Calculated properties

crystal; symmetry; measured; functional; remark; result
half-Heusler LaPdBi; -; -; DFT (r2SCAN); -; "volumetric mass density 9.09 g/cm³; ΔE vs. competing phases -95 meV per atom; cohesive energy (E_coh) 4.54 eV atom⁻¹"
rhombohedral BaRh; #166; -; r²SCAN+rVV10; -; volumetric mass density 5.66 g/cm³
hexagonal Zr2BSb; #194; -; DFT (r2SCAN); -; "volumetric mass density 6.82 g/cm³; ΔE vs. competing phases 169 meV per atom; cohesive energy (E_coh) 5.79 eV atom⁻¹; total density of states (TDOS) at E_F 0.50 per eV per atom"
amorphous Sb15Ge5Te54.4Se25.6; -; -; a learned potential; -; "specific mass 5.454 g/cm³; number density (ρ_N) 29.451 atoms/nm³; mean coordination number (MCN) 2.570"
orthorhombic CdInSbTe; #31; -; r²SCAN+rVV10; -; "volumetric mass density 5.71 g/cm³; ΔE vs. competing phases 15 meV per atom; cohesive energy (E_coh) 2.66 eV atom⁻¹"
orthorhombic MgSc2O4; #55; -; DFT (r2SCAN); -; "volumetric mass density 4.02 g/cm³; ΔE vs. competing phases 129 meV per atom; cohesive energy (E_coh) 6.49 eV atom⁻¹"
melt-quenched amorphous Si0.53Mg0.3Al0.17Ox; -; -; r²SCAN+rVV10; a learned potential made the glass; specific mass 2.67 g/cm³
UO3; P-3m1; UO3 (α): density = 8.39 g/cm³ (X-ray); r²SCAN+rVV10; -; "volumetric mass density 8.65 g/cm³; cohesive energy (E_coh) 6.76 eV atom⁻¹"
antifluorite Be2C; -; density = 2.44 g/cm³ (X-ray), cohesive energy = 5.12 eV per atom (cubic, atomization energy from thermochemical data at 298 K); DFT (r2SCAN); -; "volumetric mass density 2.47 g/cm³; ΔE vs. competing phases -289 meV per atom; cohesive energy (E_coh) 5.36 eV atom⁻¹"
orthorhombic Re5Co; #65; -; DFT (r2SCAN); -; "volumetric mass density 19.58 g/cm³; ΔE vs. competing phases 101 meV per atom; cohesive energy (E_coh) 6.98 eV atom⁻¹; total density of states (TDOS) at E_F 0.80 per eV per atom"
monoclinic V2Se9; #15; -; r²SCAN+rVV10; -; "volumetric mass density 4.98 g/cm³; ΔE vs. competing phases -5 meV per atom; cohesive energy (E_coh) 3.58 eV atom⁻¹"
stoiberite (Cu5V2O10); -; density = 4.96 g/cm³ (stoiberite, calculated from X-ray cell); r²SCAN+U; -; "volumetric mass density 4.84 g/cm³; ΔE vs. competing phases 15 meV per atom"
Nb2RhSi2; P4/mbm; -; DFT (r2SCAN); -; "volumetric mass density 7.679 g/cm³; average nearest-neighbor distance 2.466 Å; a-axis length 6.277 Å; c lattice constant 3.786 Å; Nb-site bond length averaged over the 15 nearest neighbours 2.942 Å"
Mg19C2N8TeS2; P63/mmc; -; DFT (r2SCAN); -; "volumetric mass density 2.85 g/cm³; cohesive energy (E_coh) 3.76 eV atom⁻¹"
tetragonal Cs5Nb14O20; #139; -; DFT-PBEsol; -; "volumetric mass density 6.35 g/cm³; ΔE vs. competing phases 58 meV per atom; total density of states (TDOS) at E_F 0.23 per eV per atom"
BaMo4N5; P4/mmm; -; DFT (r2SCAN); -; "volumetric mass density 7.30 g/cm³; ΔE vs. competing phases 157 meV per atom; cohesive energy (E_coh) 5.38 eV atom⁻¹; total density of states (TDOS) at E_F 0.31 per eV per atom"